Within DFT-r2SCAN, Hf3MnSb2Sc3 (space group No. 189) is found to have a magnetic moment per atom of 0.3 μB per atom.

Within r2SCAN+rVV10, GaMgTe3 (space group No. 11) (remark: metallic, and in good metals electrons carry most of the heat) is found to have a Pugh ratio (K/G) of 2.13, a longitudinal wave velocity of 3.05 km/s, a transverse acoustic velocity of 1.64 km/s, a mean acoustic wave velocity of 1.83 km/s, a characteristic Debye temperature Θ of 172 K and a κ_min of 0.35 W m-1 K-1.

KNa2P (space group Pmmn) was studied in DFT-PBEsol (remark: without LO-TO splitting), where its maximum zone-center phonon frequency (no LO-TO splitting) equals 229 1/cm.

Within DFT-r2SCAN, Ca2IrCuGa (space group Imm2) is found to have an ε2^inter(3 eV) of 9.6 and an ε2^inter(5 eV) of 4.2.

Within r2SCAN+rVV10, AuK2Se6U2 (space group No. 12) is found to have an energy offset ΔE to the next same-spin valence band of 0.28 eV.

Within r2SCAN+rVV10, MgAl2Cl8 (magnesium tetrachloroaluminate) (space group No. 15) is found to have a root-mean-square displacement of magnesium atoms along a at 298 K of 0.154 angstrom, a u_rms(Mg) along b at 298 K of 0.166 angstrom, an rms displacement of Mg along c at 298 K of 0.124 angstrom, a root-mean-square displacement of aluminum atoms along a at 298 K of 0.146 angstrom, a u_rms(Al) along b at 298 K of 0.162 angstrom and an rms displacement of Al along c at 298 K of 0.125 angstrom.

Within DFT-r2SCAN, CuLa3O2S3 (space group No. 62) is found to have a one-dimensional r.m.s. amplitude of vibration of lanthanum atoms at 0 K of 0.034 angstrom, a one-dimensional r.m.s. amplitude of vibration of copper atoms at 0 K of 0.050 angstrom, a one-dimensional r.m.s. amplitude of vibration of oxygen atoms at 0 K of 0.057 angstrom and a one-dimensional r.m.s. amplitude of vibration of sulfur atoms at 0 K of 0.052 angstrom.

Ga4Mo (space group No. 229) was studied in DFT-r2SCAN, where its plasma frequency ωp equals 0.90 eV, its √⟨v_F²⟩ equals 3.82 ×10⁵ m/s and its bulk resistivity × electron mean free path equals 245 ×10⁻¹⁶ Ω m².

CaPd2Zn2 (space group No. 139) was studied in DFT-r2SCAN, where its volume-normalised absorption cross-section of a small spherical particle in water over 400–700 nm equals 30 μm²/μm³ and its volume-normalised absorption cross-section of a small spherical particle in water over 700–1350 nm equals 3.9 μm²/μm³.

Within r2SCAN+rVV10 with HSE06 band edges, tetragonal Pb2ZrTiO6 (110) [perovskite (100)] on a c-BN (100) substrate is found to have a valence-band edge of Pb2ZrTiO6 above that of BN of -1.04 eV and a conduction-band edge of Pb2ZrTiO6 above that of BN of -3.37 eV.

Within DFT-r2SCAN, CuPdSb4 (space group No. 14) is found to have an ε2^inter(0.5 eV) of 60, an ε2^inter(0.75 eV) of 44, an ε2^inter(1 eV) of 53, an ε2^inter(1.25 eV) of 49, an ε2^inter(1.5 eV) of 45 and an ε2^inter(2 eV) of 31.

Ba3Ge2La2Se4 (space group No. 166) was studied in r2SCAN+rVV10, where its second-highest principal plasma energy divided by the highest equals 1, its solar-weighted absorptance of a planar surface equals 66 %, its visible light transmittance of a film 200 nm thick equals 1 %, its Q_LSP (−ε′/ε″) at 555 nm equals 0.00, its reflectance at 555 nm equals 20 % and its absolute reflectance anisotropy between polarizations at 555 nm equals 4 points.

VMnCo4Ga2 (space group R-3m) (-1.5% biaxial strain in the (0001) plane) was studied in DFT-r2SCAN, where its lattice strain Δd/d0 of the (0001) planes equals 0.902 %.

Br8FeLi5 (space group No. 65) was studied in r2SCAN+U shifted to the HSE06 gap, where its refractive index in the long-wavelength limit equals 1.94, its optical permittivity ε_opt equals 3.77, its n(589 nm) equals 2.07, its optical birefringence (λ → ∞) equals 0.020, its optical birefringence at 589 nm equals 0.038 and its E_onset (direct absorption, α = 1/μm) equals 2.70 eV.

Within r2SCAN+rVV10 and r2SCAN, 1T-HfS2 (space group P-3m1) is found to have a Frohlich constant for electrons of 1.56, an electron-polaron binding energy Eb of 56 meV, a polaron mass for electrons of 0.92 m0, a hole Fröhlich coupling constant of 1.83, a polaronic binding energy of a hole of 69 meV and an average ħω_LO of 36 meV.

Within DFT-r2SCAN, Co2LaSi4Y (space group No. 38) is found to have a La 5d contribution to N(EF) in states per eV per La atom of 0.47, a La 4f contribution to N(EF) in states per eV per La atom of 0.072, an Y 4d contribution to N(EF) in states per eV per Y atom of 0.46, a Co 3d contribution to N(EF) in states per eV per Co atom of 0.70 and a Si 3p contribution to N(EF) in states per eV per Si atom of 0.22.